Calculated properties

Task: estimate the BEEF-vdW result for Rb2PoCl6(101) surface (I4/m) (t_film = 17.9 Å).
Answer: VBM depth below vacuum 7.1 eV

Q: What does r2SCAN+U give for the (100) surface of FeNbO4 (C2/m) (ending in O over Nb, from the bulk band edges)?
A: The VBM depth below vacuum is 9.5 eV.